compound; symmetry; theory; result
orthorhombic tungsten niobium oxide (WNbO₄); #44; DFT (PBEsol); unit cell volume (12 atoms) 198.2 Å³
rhombohedral MgCdInAsSe₂; #160; r2SCAN meta-GGA; "unit cell volume (hexagonal axes) 472.1 Å³; number of formula units Z 3"
GeSi4C5; R3m; GFN1-xTB (tight binding); "unit cell volume (hexagonal axes) 344.4 Å³; number of formula units Z 3; volume per atom 11.48 Å³"
tetragonal gold silver antimonide (Au₂AgSb); #123; HSE06 hybrid DFT; "unit cell volume 77.58 Å³; number of atoms in the cell 4"
orthorhombic AgAlSeS; #24; HSE06 hybrid DFT; unit cell volume (Z = 4) 367.3 Å³
CdLa3O; Pm-3m; SCAN; unit cell volume (5 atoms) 129.8 Å³
PbGeO3; R-3; HSE06+D3; "unit cell volume (hexagonal axes) 439.5 Å³; number of formula units Z 6"
orthorhombic Pt-Ag-Cu-Ta compound PtAgCuTa; #47; PET-OMat-S (machine-learned potential); "unit cell volume 64.84 Å³; number of atoms in the cell 4"
orthorhombic Li-Ti-Zn-Ga compound LiTiZnGa; #47; AM05; unit cell volume (4 atoms) 59.11 Å³
Pd5AuAs; P4/mmm; r2SCAN meta-GGA; "unit cell volume 112.1 Å³; number of formula units Z 1; volume per atom 16.01 Å³"
cubic Zr-Rh-Sn compound ZrRhSn; #216; r2SCAN meta-GGA; unit cell volume (12 atoms) 254.0 Å³
W5Si3Te3Se7S6; Pm; r²SCAN+rVV10; "unit cell volume 1214 Å³; number of atoms in the cell 48; volume per atom 25.29 Å³"
orthorhombic barium calcium aluminum silicide (BaCa₂Al₂Si₂); #71; r2SCAN meta-GGA; "unit cell volume 376.6 Å³; number of atoms in the cell 14"
Nb5B3C; Cmcm; r2SCAN meta-GGA; "unit cell volume 442.8 Å³; number of formula units Z 4"
monoclinic Sc-Pd-Au compound ScPdAu₄; #12; r2SCAN meta-GGA; "unit cell volume 207.0 Å³; number of atoms in the cell 12"
trigonal HfZrGeO₆; #156; DFT (PBEsol); "unit cell volume 91.72 Å³; number of formula units Z 1; volume per atom 10.19 Å³"
tetragonal Al₄SbPBi₂; #82; MACE-MPA-0 (machine-learned potential); "unit cell volume 458.2 Å³; number of formula units Z 2; volume per atom 28.64 Å³"
Nb3InBi; P4/nmm; r2SCAN meta-GGA; "unit cell volume 217.1 Å³; number of atoms in the cell 10"
GaAlAs2; R3m; GFN1-xTB (tight binding); "unit cell volume (hexagonal axes) 547.8 Å³; number of atoms in the cell 24"
tetragonal mercury phosphide (HgP₂); #98; DFT (PBEsol); unit cell volume (Z = 4) 262.2 Å³
tetragonal Hf-Ti-Ga compound Hf₂TiGa₂; #127; PET-OMat-S (machine-learned potential); "unit cell volume 185.7 Å³; number of formula units Z 2"
trigonal potassium vanadium molybdenum fluoride (KVMoF₆); #149; r²SCAN+U; unit cell volume (9 atoms) 149.7 Å³
chalcopyrite cadmium tin arsenide; -; r²SCAN+rVV10; "unit cell volume 447.5 Å³; number of atoms in the cell 16"
hexagonal Sm-Rh-In compound SmRhIn; #189; r2SCAN meta-GGA; "unit cell volume 196.6 Å³; number of formula units Z 3"